Calculated properties

We ran DFT-r2SCAN on a Ge dopant on an Al site (site 1 of 3) in WAl5 in P6_322 (on 1 of 40 sublattice sites) and found that its energy of substitution is 1.1 eV.
When a Cl dopant on a Se site (next to 4 Zn) in MgZn2SSe2 in Imm2 (on 1 of 10 sublattice sites) is calculated with DFT-HSE06 (remark: doubtful: it includes the strain energy of another functional's geometry), the energy of substitution is 1.7 eV.
When a Pb dopant on a Sn site in ZrRhSn in P-62c (on 1 of 12 sublattice sites) is calculated with optB88-vdW (remark: doubtful: it includes the strain energy of another functional's geometry), the energy of substitution is 0.8 eV.
When a vanadium dopant on a Ti site (site 4 of 4) in HfTi7N8 in C2/m (on 1 of 21 sublattice sites) is calculated with DFT-PBEsol, the energy of substitution is 1.5 eV.
When a La dopant on a W site in hexagonal tungsten carbide in P-6m2 (on 1 of 18 sublattice sites) is calculated with rev-vdW-DF2 (remark: doubtful: it includes the strain energy of another functional's geometry), the energy of substitution is 7.2 eV.
When Sb substituting for Si (site 1 of 2) in Ti2Si3 in Fmmm (1 in 18) is calculated with BEEF-vdW, the energy of substitution is 0.6 eV.
We ran DFT-PBEsol on a Pd dopant on a Cu site in ZrCuGe2 in P4/nmm (on 1 of 8 sublattice sites) and found that its energy of substitution is -0.4 eV.
We ran DFT-HSE06 on a Pd dopant on a Nb site in L12 NbRu3 (on 1 of 8 sublattice sites) (remark: doubtful) and found that its energy of substitution is 2.4 eV.
We ran DFT-PBEsol on a Mg dopant on an In site in Ca5In in P4/mmm (on 1 of 4 sublattice sites) and found that its energy of substitution is 0.8 eV.
When a Cu dopant on a Pd site (next to 3 Ag, 6 Pd and 5 Sc) in Sc3Pd4Ag in R-3m (on 1 of 16 sublattice sites) is calculated with DFT-r2SCAN, the energy of substitution is 1.2 eV.
We ran DFT-PBEsol on a Bi dopant on a Sn site (site 2 of 2) in MgSn3 in I4/mmm (on 1 of 24 sublattice sites) and found that its energy of substitution is 0.2 eV.
When a P dopant on a S site in Ag2HgGeS4 in I-42m (on 1 of 16 sublattice sites) is calculated with r2SCAN+rVV10, the energy of substitution is 1.4 eV.